{"compound": "N₂Sc₂Zr", "space_group": "Immm", "method": "r2SCAN", "G-modulus [GPa]": 108, "tensile modulus [GPa]": 266, "ν": 0.23, "calculated density [g/cm3]": 4.90, "B [GPa]": 162, "universal elastic anisotropy (A_U)": 0.08}
{"compound": "BaGeP2", "space_group": "I-42d", "method": "r2SCAN+rVV10", "G-modulus [GPa]": 26.8, "tensile modulus [GPa]": 68.9, "ν": 0.29, "calculated density [g/cm3]": 4.42, "B [GPa]": 49.1, "universal elastic anisotropy (A_U)": 0.44}
{"compound": "TaMnFeSn", "space_group": "F-43m", "method": "r2SCAN", "G-modulus [GPa]": 81.4, "tensile modulus [GPa]": 206, "ν": 0.26, "calculated density [g/cm3]": 11.2, "B [GPa]": 145, "universal elastic anisotropy (A_U)": 0.52}
{"compound": "Zn2Mn(AsO4)2", "space_group": "P-1", "method": "r2SCAN+U", "G-modulus [GPa]": 33.2, "tensile modulus [GPa]": 87.8, "ν": 0.32, "calculated density [g/cm3]": 4.77, "B [GPa]": 77.1, "universal elastic anisotropy (A_U)": 2.2}
{"compound": "Ca2AlNbO6", "space_group": "P21/c", "method": "r2SCAN", "G-modulus [GPa]": 111, "tensile modulus [GPa]": 277, "ν": 0.26, "calculated density [g/cm3]": 4.44, "B [GPa]": 189, "universal elastic anisotropy (A_U)": 0.06}
{"compound": "C₁₄H₆AgN₇O₃", "space_group": "Cm", "method": "r2SCAN+rVV10", "G-modulus [GPa]": 3.1, "tensile modulus [GPa]": 8.8, "ν": 0.40, "calculated density [g/cm3]": 1.96, "B [GPa]": 14.6, "universal elastic anisotropy (A_U)": 6.9}
{"compound": "CaHf₃N₆Zr₂", "space_group": "C2/m", "method": "r2SCAN", "G-modulus [GPa]": 168, "tensile modulus [GPa]": 407, "ν": 0.21, "calculated density [g/cm3]": 9.61, "B [GPa]": 233, "universal elastic anisotropy (A_U)": 0.11}
{"compound": "HfLaO₆Ta", "space_group": "P-31c", "method": "r2SCAN", "G-modulus [GPa]": 58.3, "tensile modulus [GPa]": 154, "ν": 0.32, "calculated density [g/cm3]": 7.65, "B [GPa]": 134, "universal elastic anisotropy (A_U)": 0.87}
{"compound": "grumiplucite (Bi2HgS4)", "space_group": "C2/m", "experiment": "density = 7 g/cm³ (grumiplucite, calculated from X-ray cell)", "method": "r2SCAN+rVV10", "G-modulus [GPa]": 14.8, "tensile modulus [GPa]": 39.0, "ν": 0.32, "calculated density [g/cm3]": 6.99, "B [GPa]": 36.0, "universal elastic anisotropy (A_U)": 1.9}
{"compound": "MoO₂", "space_group": "Fm-3m", "experiment": "MoO2 (P21/c): density = 6.534 g/cm³", "method": "r2SCAN+U", "G-modulus [GPa]": 178, "tensile modulus [GPa]": 444, "ν": 0.24, "calculated density [g/cm3]": 7.06, "B [GPa]": 289, "universal elastic anisotropy (A_U)": 0.34}
{"compound": "CuZn₃", "space_group": "P6₃/mmc", "method": "r2SCAN", "G-modulus [GPa]": 57.4, "tensile modulus [GPa]": 148, "ν": 0.29, "calculated density [g/cm3]": 8.22, "B [GPa]": 116, "universal elastic anisotropy (A_U)": 0.10}
{"compound": "MgSiSe3", "space_group": "P21/c", "method": "r2SCAN+rVV10", "G-modulus [GPa]": 14.3, "tensile modulus [GPa]": 36.0, "ν": 0.26, "calculated density [g/cm3]": 3.76, "B [GPa]": 22.9, "universal elastic anisotropy (A_U)": 0.77}
{"compound": "KHCO₂", "space_group": "Cmcm", "method": "r2SCAN", "G-modulus [GPa]": 11.1, "tensile modulus [GPa]": 28.8, "ν": 0.29, "calculated density [g/cm3]": 2.04, "B [GPa]": 22.4, "universal elastic anisotropy (A_U)": 0.43}
{"compound": "AsCuHTb", "space_group": "P4/nmm", "method": "r2SCAN", "G-modulus [GPa]": 56, "tensile modulus [GPa]": 140}
{"compound": "HoPd₃S₄", "space_group": "Pm-3n", "method": "r2SCAN", "G-modulus [GPa]": 27.9, "tensile modulus [GPa]": 77.5, "ν": 0.39, "calculated density [g/cm3]": 6.89, "B [GPa]": 118, "universal elastic anisotropy (A_U)": 0.65}
{"compound": "GeHfSe₃", "space_group": "Pnma", "method": "r2SCAN+rVV10", "G-modulus [GPa]": 16, "tensile modulus [GPa]": 40}
{"compound": "AsP₂Ru₃Ti₃", "space_group": "Pnma", "method": "r2SCAN+rVV10", "G-modulus [GPa]": 100, "tensile modulus [GPa]": 261}
{"compound": "Ag₃CuLa₃", "space_group": "Imm2", "method": "r2SCAN", "G-modulus [GPa]": 12.5, "tensile modulus [GPa]": 34.9, "ν": 0.39, "calculated density [g/cm3]": 7.27, "B [GPa]": 50.7, "universal elastic anisotropy (A_U)": 0.75}
{"compound": "AgIBr", "space_group": "P-1", "method": "r2SCAN+rVV10", "G-modulus [GPa]": 5.5, "tensile modulus [GPa]": 15.1, "ν": 0.37, "calculated density [g/cm3]": 5.75, "B [GPa]": 12.8, "universal elastic anisotropy (A_U)": 7.3}
{"compound": "C14H10N4O6Zn", "space_group": "P-1", "method": "r2SCAN+rVV10", "G-modulus [GPa]": 7.5, "tensile modulus [GPa]": 19.5, "ν": 0.29, "calculated density [g/cm3]": 1.85, "B [GPa]": 12.9, "universal elastic anisotropy (A_U)": 3.8}
{"compound": "Sr4In3Si", "space_group": "Pmm2", "method": "r2SCAN", "G-modulus [GPa]": 21.6, "tensile modulus [GPa]": 53.0, "ν": 0.23, "calculated density [g/cm3]": 4.41, "B [GPa]": 32.5, "universal elastic anisotropy (A_U)": 0.49}
{"compound": "Mn3Ru", "space_group": "Immm", "method": "r2SCAN", "G-modulus [GPa]": 60.1, "tensile modulus [GPa]": 156, "ν": 0.30, "calculated density [g/cm3]": 8.00, "B [GPa]": 128, "universal elastic anisotropy (A_U)": 5.4}
{"compound": "GaLa₄N₅", "space_group": "Cmc2₁", "method": "r2SCAN+rVV10", "G-modulus [GPa]": 46, "tensile modulus [GPa]": 119}
{"compound": "Mg3FeAl8Si10O36", "space_group": "C2", "method": "r2SCAN+U", "G-modulus [GPa]": 52.2, "tensile modulus [GPa]": 139, "ν": 0.33, "calculated density [g/cm3]": 2.55, "B [GPa]": 133, "universal elastic anisotropy (A_U)": 0.09}